Calculations on ZrNBr on In2Se3-oct with r2SCAN+rVV10 with HSE06 band edges yield a conduction band offset (ZrNBr relative to In2Se3-oct) of 0.960 eV.
With r2SCAN+rVV10 with HSE06 band edges, we obtain for WTeS on PtSeS a conduction band offset (WTeS relative to PtSeS) of 0.214 eV.
With r2SCAN+rVV10 with HSE06 band edges, we obtain for a bilayer with PbO on top of PtSe2 a conduction band offset (PbO relative to PtSe2) of 1.92 eV.
With r2SCAN+rVV10 with HSE06 band edges, we obtain for SiH on Sb2Te3 a conduction band offset (SiH relative to Sb2Te3) of 1.80 eV.
Calculations on a bilayer with MoTeS on top of ZrS2 with r2SCAN+rVV10 with HSE06 band edges yield a conduction band offset (MoTeS relative to ZrS2) of 0.244 eV.
With r2SCAN+rVV10 with HSE06 band edges, we obtain for a bilayer with GaS on top of BiOBr a conduction band offset (GaS relative to BiOBr) of 1.33 eV.
Calculations on a bilayer with InSe on top of MoO3 with r2SCAN+rVV10 with HSE06 band edges (remark: unreliable, as it has next to no gap) yield a conduction band offset (InSe relative to MoO3) of 1.68 eV.
Calculations on a bilayer with PtS2 on top of W0.25Mo0.75S2 with r2SCAN+rVV10 with HSE06 band edges yield a conduction band offset (PtS2 relative to W0.25Mo0.75S2) of -0.186 eV.
Calculations on a bilayer with MgBr2 on top of HfSe2 with r2SCAN+rVV10 with HSE06 band edges yield a conduction band offset (MgBr2 relative to HfSe2) of 2.62 eV.
With r2SCAN+rVV10 with HSE06 band edges, we obtain for a bilayer with PbO on top of HgI2 a conduction band offset (PbO relative to HgI2) of 1.90 eV.
Calculations on MoSeS on MoS2 with r2SCAN+rVV10 with HSE06 band edges yield a conduction band offset (MoSeS relative to MoS2) of -0.198 eV.
With r2SCAN+rVV10 with HSE06 band edges, we obtain for a bilayer with ZrSSe on top of PtTeS a conduction band offset (ZrSSe relative to PtTeS) of 0.274 eV.
Calculations on a bilayer with SnO on top of MoTeS with r2SCAN+rVV10 with HSE06 band edges yield a conduction band offset (SnO relative to MoTeS) of 2.38 eV.
Calculations on a bilayer with MgAl2S4 on top of SnS2 with r2SCAN+rVV10 with HSE06 band edges yield a conduction band offset (MgAl2S4 relative to SnS2) of 2.00 eV.
Calculations on a bilayer with PtTeS on top of TeO2 with r2SCAN+rVV10 with HSE06 band edges yield a conduction band offset (PtTeS relative to TeO2) of -2.216 eV.
Calculations on PtSeTe on WSe2 with r2SCAN+rVV10 with HSE06 band edges yield a conduction band offset (PtSeTe relative to WSe2) of -0.197 eV.
Calculations on PdS2 on WSe2 with r2SCAN+rVV10 with HSE06 band edges yield a conduction band offset (PdS2 relative to WSe2) of -0.461 eV.
With r2SCAN+rVV10 with HSE06 band edges, we obtain for PbO on HfS2 (remark: unreliable, as it has next to no gap) a conduction band offset (PbO relative to HfS2) of 2.69 eV.
With r2SCAN+rVV10 with HSE06 band edges, we obtain for a bilayer with PtSe2 on top of Bi2Te3 a conduction band offset (PtSe2 relative to Bi2Te3) of 0.983 eV.
With r2SCAN+rVV10 with HSE06 band edges, we obtain for a bilayer with HfS2 on top of MoSi2N4 a conduction band offset (HfS2 relative to MoSi2N4) of -1.318 eV.
With r2SCAN+rVV10 with HSE06 band edges, we obtain for a bilayer with MgAl2S4 on top of MoSe2 a conduction band offset (MgAl2S4 relative to MoSe2) of 0.891 eV.